DFT results

Mg2CuScSe4 in No. 82 (at 6 GPa) was studied in TASK, where its calculated band gap equals 2.58 eV.

Within r2SCAN meta-GGA, Hf2Zr2N3 in No. 12 is found to have a volume of 13.5 Å³ per atom.

Within r2SCAN meta-GGA, Nb4Co4Si7 in No. 139 is found to have a superconducting temperature at other mu star (0.10) of 0.50 K and a superconducting temperature at other mu star (0.16) of 0.00 K.

Experimentally, PtSe2 (1T, P-3m1) has a band gap of 0.62 eV (film, bilayer, scanning tunneling spectroscopy). PtSe2 in P-3m1 (on the r2SCAN structure) was studied in PBE0 (remark: it relaxed far from the starting structure), where its calculated band gap equals 1.44 eV.

tetragonal CdZnTe2(100) [zincblende (110)]/hexagonal BeO(10-10) was studied in r2SCAN+rVV10 with HSE06 band edges, where its valence offset (film less substrate) equals 3.49 eV and its conduction offset (film less substrate) equals -4.58 eV.

In4CrBr7 in No. 12 was studied in r2SCAN+U+rVV10, where its resistivity times mean free path along worst axis equals 373 ×10⁻¹⁶ Ω m² and its spin polarisation of current equals 68 %.

VP2O4Cl7 in P-1 was studied in r2SCAN+SOC, where its valence spin splitting equals 0.00 meV, its valence spin splitting coefficient α equals 0.00 eV Å, its conduction spin splitting equals 0.00 meV and its conduction spin splitting coefficient α equals 0.00 eV Å.

Within r2SCAN meta-GGA, Ag2CuSiS4 in I-4 is found to have a volume of 20.1 Å³ per atom.

AgAu5Si in No. 123 was studied in r2SCAN meta-GGA, where its states at Fermi level with spin-orbit coupling equals 0.32 per eV per atom.

Within r2SCAN meta-GGA, SrMg3SiN4 in I41/a is found to have an electron mass (in the ab plane) of 0.34 m_e and an electron mass (along c) of 0.37 m_e.

LaTaO4 in No. 13 was studied in r2SCAN meta-GGA, where its rms displacement at 298 K (La, a) equals 0.066 Å, its rms displacement at 298 K (La, b) equals 0.067 Å, its rms displacement at 298 K (La, c) equals 0.065 Å, its rms displacement at 298 K (Ta, a) equals 0.060 Å, its rms displacement at 298 K (Ta, b) equals 0.064 Å and its rms displacement at 298 K (Ta, c) equals 0.054 Å.

Within LAK, yttrium substituting for hafnium in Hf4Ru7Ge6 in No. 229 (site fraction 1/8) (remark: doubtful: it includes the strain energy of another functional's geometry) is found to have a substitution energy of 0.08 eV.

Within r2SCAN+rVV10, KAu2AsS4 in No. 23 is found to have an electrons per atom (filled shells, As 4p) of 2.7, an electrons per atom (filled shells, S 3p) of 4.6 and a band centre from the valence band top (filled shells, S 3p) of -3.43 eV.

Within r2SCAN meta-GGA, ferroelectric CsH2PO4 is found to have an electron density of states mass of 0.48 m_e, an effective density of conduction states at 300 K of 8.3e+18 per cm³, a distance to the next conduction band of 1.69 eV, a hole mass of 8.4 m_e, a hole density of states mass of 9.1 m_e and an effective density of valence states at 300 K of 6.9e+20 per cm³.

Within DFT (PBEsol), GaAlPAs in No. 25 is found to have an onset of strong absorption (10 per μm) of 2.403 eV, a reflectance at 589 nm of 35.69 %, a refractive index at 589 nm of 3.959, an extinction coefficient at 589 nm of 0.178, a refractive index at 193 nm of 1.163 and an extinction coefficient at 193 nm of 2.693.

Zn5SeS3Te in No. 8 was studied in DFT (PBEsol), where its longitudinal speed of sound in a polycrystal equals 4.730 km/s, its transverse speed of sound in a polycrystal equals 2.510 km/s and its elastic Debye temperature equals 300.9 K.